Pt₆PdFe₅ (space group Cmmm) was studied in r2SCAN, where its mean Fe Bader volume equals 10.0 Å³, its mean Pd Bader volume equals 14.3 Å³ and its mean Pt Bader volume equals 17.6 Å³. PbRe2O8 (space group P31m) was studied in r2SCAN, where its mean Pb Bader volume equals 21.5 Å³, its mean Re Bader volume equals 11.3 Å³ and its mean O Bader volume equals 16.2 Å³. Within r²SCAN+U, Sn₂PuKF₈ (space group P1̄) is found to have a mean K Bader volume of 19.8 Å³, a mean Pu Bader volume of 18.2 Å³, a mean Sn Bader volume of 23.1 Å³ and a mean F Bader volume of 16.0 Å³. Ga₂ZnLa₂ (space group C2/m) was studied in r2SCAN, where its mean La Bader volume equals 25.4 Å³, its mean Zn Bader volume equals 20.4 Å³ and its mean Ga Bader volume equals 26.0 Å³. Within r²SCAN+rVV10, ScCsP₂SeS₆ (space group C2) is found to have a mean Cs Bader volume of 37.8 Å³, a mean Sc Bader volume of 10.3 Å³, a mean P Bader volume of 10.8 Å³, a mean Se Bader volume of 29.0 Å³ and a mean S Bader volume of 31.7 Å³. GdH2Cl (space group R-3m) was studied in r²SCAN+rVV10, where its mean Gd Bader volume equals 15.4 Å³, its mean H Bader volume equals 7.6 Å³ and its mean Cl Bader volume equals 28.7 Å³. Cr₆HfGe₆ (space group Amm2) was studied in r2SCAN, where its mean Hf Bader volume equals 14.8 Å³, its mean Cr Bader volume equals 11.5 Å³ and its mean Ge Bader volume equals 18.4 Å³. Within r2SCAN, Ir₂SrGeSi (space group P4/nmm) is found to have a mean Sr Bader volume of 16.3 Å³, a mean Ir Bader volume of 23.5 Å³, a mean Ge Bader volume of 15.1 Å³ and a mean Si Bader volume of 12.0 Å³. Within r2SCAN, Sn₂Pd₇Ba₃ (space group R3̄m) is found to have a mean Ba Bader volume of 25.0 Å³, a mean Pd Bader volume of 21.8 Å³ and a mean Sn Bader volume of 19.2 Å³. Al₈IrSc₂ (space group P4/mmm) was studied in r2SCAN, where its mean Sc Bader volume equals 11.6 Å³, its mean Ir Bader volume equals 40.4 Å³ and its mean Al Bader volume equals 15.5 Å³. Within r2SCAN, TaAs (space group P-6m2) is found to have a mean Ta Bader volume of 15.2 Å³ and a mean As Bader volume of 19.5 Å³. Within r²SCAN+rVV10, C₁₁H₁₁CdNO₅ (space group P1̄) is found to have a mean N Bader volume of 11.1 Å³, a mean H Bader volume of 6.4 Å³, a mean Cd Bader volume of 14.7 Å³, a mean C Bader volume of 9.3 Å³ and a mean O Bader volume of 15.8 Å³. Fe₄P₃O₁₂ (space group Cc) was studied in r²SCAN+U, where its mean Fe Bader volume equals 10.3 Å³, its mean P Bader volume equals 2.7 Å³ and its mean O Bader volume equals 14.1 Å³. Within r2SCAN, Ga₃Co (space group Cmcm) is found to have a mean Co Bader volume of 13.3 Å³ and a mean Ga Bader volume of 14.6 Å³. Within r²SCAN+U, Bi2FeO6 (space group P42/mnm) is found to have a mean Bi Bader volume of 13.9 Å³, a mean Fe Bader volume of 8.0 Å³ and a mean O Bader volume of 13.7 Å³. Within r²SCAN+rVV10, AuYSrTeSe₂ (space group Cmcm) is found to have a mean Sr Bader volume of 19.8 Å³, a mean Y Bader volume of 15.4 Å³, a mean Au Bader volume of 24.1 Å³, a mean Te Bader volume of 37.0 Å³ and a mean Se Bader volume of 33.9 Å³. Ir₂Zr₆N (space group P2₁/c) was studied in r2SCAN, where its mean Zr Bader volume equals 16.9 Å³, its mean Ir Bader volume equals 30.4 Å³ and its mean N Bader volume equals 12.7 Å³. Within r²SCAN+rVV10, HfP₂Se₆ (space group R3) is found to have a mean Hf Bader volume of 13.7 Å³, a mean P Bader volume of 14.9 Å³ and a mean Se Bader volume of 33.0 Å³. Within r2SCAN, W₄Na₂O₁₃ (space group C2/m) is found to have a mean Na Bader volume of 9.2 Å³, a mean W Bader volume of 9.1 Å³ and a mean O Bader volume of 15.6 Å³. Within r²SCAN+rVV10, CsNaB2Cl8 (space group P-3) is found to have a mean Cs Bader volume of 35.2 Å³, a mean Na Bader volume of 9.6 Å³, a mean B Bader volume of 2.5 Å³ and a mean Cl Bader volume of 30.4 Å³. Within r2SCAN, AlLa₉Ge₃S₂₁ (space group R3) is found to have a mean La Bader volume of 20.8 Å³, a mean Al Bader volume of 5.0 Å³, a mean Ge Bader volume of 12.1 Å³ and a mean S Bader volume of 27.9 Å³. AlInNb₄C₂ (space group P6̄m2) was studied in r2SCAN, where its mean Nb Bader volume equals 14.5 Å³, its mean In Bader volume equals 22.5 Å³, its mean Al Bader volume equals 18.5 Å³ and its mean C Bader volume equals 11.2 Å³. Within r2SCAN, Sc₆PTe₃S₂ (space group C2/m) is found to have a mean Sc Bader volume of 11.6 Å³, a mean P Bader volume of 28.5 Å³, a mean Te Bader volume of 35.9 Å³ and a mean S Bader volume of 26.3 Å³. Within r2SCAN, Mn₁₂Nb (space group I4̄m2) is found to have a mean Nb Bader volume of 18.4 Å³ and a mean Mn Bader volume of 14.4 Å³.